A 2D slab of WSSe [P3̄m1] (4-layer) was studied in PBE+D3(BJ), where its cleavage energy equals 0.6 J/m2.

Within PBE+D3(BJ), a 2D slab of Pt₃Se₅S [R3] (2-layer) is found to have a cleavage energy of 0.7 J/m2.

Within PBE+D3(BJ), a sheet of As4P3Br3 [Cm] (2 layers) is found to have a cleavage energy of 0.3 J/m2.

Within SevenNet-l3i5+D3(BJ) (machine-learned potential), a 2D slab of gamma-GaSe [R3m] (2-layer) is found to have a cleavage energy of 0.3 J/m2.

Within DFT-LDA, a 2D slab of orthorhombic GeSe (2-layer) is found to have a cleavage energy of 0.5 J/m2.

A sheet of Cd2AsBr [R3m] (4 layers) was studied in PET-OMat-S+D3(BJ) (machine-learned potential), where its cleavage energy equals 0.3 J/m2.

A 2D slab of ReSTe [R3m] (1L) was studied in r²SCAN+rVV10, where its cleavage energy equals 0.5 J/m2.

Within PBE+D3(BJ), a 2D slab of In₂GaAlSe₆ [Cm] (1L) is found to have a cleavage energy of 0.3 J/m2.

Within MACE-MPA-0+D3(BJ) (machine-learned potential), a sheet of Bi2Te3 [R-3m] (3 layers) is found to have a cleavage energy of 0.5 J/m2.

Within PBE+D3(BJ), a 2D slab of 1T-SnS₂ (2-layer) is found to have a cleavage energy of 0.3 J/m2.

Within PBE+D3(BJ), a 2D slab of HfSTe [P3m1] (2-layer) is found to have a cleavage energy of 0.4 J/m2.

Within PBE+D3(BJ), a sheet of InGaSSe [P3m1] (3 layers) is found to have a cleavage energy of 0.3 J/m2.

A 2D slab of Ga₂TeSe [P3m1] (2-layer) was studied in PBEsol+D3(BJ), where its cleavage energy equals 0.5 J/m2.

A 2D slab of B₄N₃P [R3̄m] (2-layer) was studied in DFT-LDA, where its cleavage energy equals 0.2 J/m2.

Within PBE+D3(BJ), a 2D slab of Sb₂SeTe₂ [R3m] (2-layer) is found to have a cleavage energy of 0.5 J/m2.

Within PET-OMAD-S+D3(BJ) (machine-learned potential), a 2D slab of Sn₅S₇Se₃ [Cm] (2-layer) is found to have a cleavage energy of 0.5 J/m2.

Within r²SCAN+D3(BJ)-ATM, a 2D slab of β-GaS (4-layer) is found to have a cleavage energy of 0.2 J/m2.

Within PBE+D3(BJ), a 2D slab of Sc₂F₃Br₃ [R3] (2-layer) is found to have a cleavage energy of 0.2 J/m2.

Within rev-vdW-DF2, a 2D slab of orthorhombic SnSe [Pnma] (3-layer) is found to have a cleavage energy of 0.5 J/m2.

Within optB88-vdW, a 2D slab of Ge₂SSe [Pmc2₁] (2-layer) is found to have a cleavage energy of 0.5 J/m2.

Within PBE+D3(BJ), a 2D slab of InGaSe₂ [P6₃mc] (4-layer) is found to have a cleavage energy of 0.3 J/m2.

A 2D slab of GeSb₂Te₄ [R3m] (1L) was studied in DFT-LDA, where its cleavage energy equals 0.3 J/m2.

A sheet of HfTe2 [P-3m1] (3 layers) was studied in PBE+D3(BJ), where its cleavage energy equals 0.5 J/m2.

A 2D slab of SnSSe [P3m1] (2-layer) was studied in DFT-LDA, where its cleavage energy equals 0.2 J/m2.

Within rev-vdW-DF2, a 2D slab of B₂CTe [R3m] (4-layer) is found to have a cleavage energy of 0.6 J/m2.

A 2D slab of Pt₂Se₃Te [P3m1] (2-layer) was studied in PBE+D3(BJ), where its cleavage energy equals 0.8 J/m2.

Within PET-OMAD-S+D3(BJ) (machine-learned potential), a 2D slab of Sb₈Se₅STe₆ [P1] (2-layer) is found to have a cleavage energy of 0.8 J/m2.

Within r²SCAN+D3(BJ), a 2D slab of HfPtS₄ [P2/m] (2-layer) (remark: doubtful: the cells may differ in a second way, such as a distortion that only some of them made, so their differences needn't come from the stated change) is found to have a cleavage energy of 0.3 J/m2.

Within DFT-LDA, a 2D slab of TaSe₂ [P6₃/mmc] (5-layer) is found to have a cleavage energy of 0.2 J/m2.

A 2D slab of WMoSe₄ [Pmma] (1L) was studied in PBE+D3(BJ), where its cleavage energy equals 0.6 J/m2.

A 2D slab of TiSn₂S₃Se₃ [R3] (3-layer) was studied in SevenNet-0+D3(BJ) (machine-learned potential), where its cleavage energy equals 0.4 J/m2.

A 2D slab of SiH [P3̄m1] (2-layer) was studied in r²SCAN+D3(BJ), where its cleavage energy equals 0.2 J/m2.